DFT results

Within r2SCAN meta-GGA, orthorhombic Sr(HF<sub>2</sub>)<sub>2</sub> (Fddd) is found to have a volume of the unit cell of 689.4 Å³ and a number of atoms in the cell of 56.
Within r2SCAN meta-GGA, rhombohedral KInO<sub>2</sub> (R-3m) is found to have a volume of the unit cell (hexagonal axes, Z = 3) of 173.6 Å³.
hexagonal BaGe<sub>3</sub>O<sub>4</sub> (P-62c) was studied in r2SCAN meta-GGA, where its volume of the unit cell (Z = 2) equals 272.0 Å³ and its volume per atom equals 17.00 Å³.
tetragonal Hf<sub>3</sub>Ga<sub>2</sub> (P4/mbm) was studied in HSE06 hybrid DFT, where its volume of the unit cell equals 193.8 Å³ and its number of atoms in the cell equals 10.
orthorhombic Ba<sub>3</sub>B<sub>2</sub>P<sub>4</sub> (P2<sub>1</sub>2<sub>1</sub>2<sub>1</sub>) was studied in DFT (PBEsol), where its volume of the unit cell (Z = 4) equals 1017 Å³ and its volume per atom equals 28.24 Å³.
Within DFT (PBE), orthorhombic TaVN<sub>2</sub> (Pmm2) is found to have a volume of the unit cell (4 atoms) of 39.51 Å³.
MgMo2Rh3 (P4/mmm) was studied in DFT (PBEsol), where its volume of the unit cell (Z = 1) equals 86.57 Å³.
orthorhombic Ag<sub>2</sub>AsSe<sub>2</sub>S (Cmc2<sub>1</sub>) was studied in r2SCAN+rVV10, where its volume of the unit cell (24 atoms) equals 583.7 Å³.